Simulation summary

formula, symmetry, functional, remark, ΔH_f [eV/atom]
KUCl₆, C2, r2SCAN+U, -, -1.99
FeCu5, C2/m, DFT (r2SCAN), -, 0.09
CsH₂ClF₈, P1̄, DFT (r2SCAN), -, -1.39
TiNiRuGa, F4̄3m, DFT (r2SCAN), -, -0.59
Re₂P, Pnma, DFT (r2SCAN), -, -0.31
Pb₂Si₄CGe₅, R3, hybrid DFT (HSE06), doubtful: it includes the strain energy of another functional's geometry, 0.37
ordered Hf₀.₂₅Ti₀.₇₅Zn₂, P3m1, DFT (r2SCAN), -, -0.29
Fr₄Ag₆S₅, P31m, r2SCAN+rVV10, -, -0.64
Li₆Co₂OF₁₁, P1, r2SCAN+U, -, -2.61
MgCu₂SiSeTe₃, Cm, DFT (LDA), doubtful: it includes the strain energy of another functional's geometry, -0.27
YSc₂SnC, P4/mmm, DFT (r2SCAN), -, -0.83
TiVO4, P21/c, r2SCAN+U, -, -2.83
BaScAsH₂, Cmcm, DFT (r2SCAN), -, -1.06
Ba₄MgSn, P4/mmm, DFT (r2SCAN), -, -0.30
PuZrN₂Te, P2₁/m, DFT (r2SCAN), -, -1.60
CaPd₂Zn₉, P6/mmm, DFT (r2SCAN), -, -0.25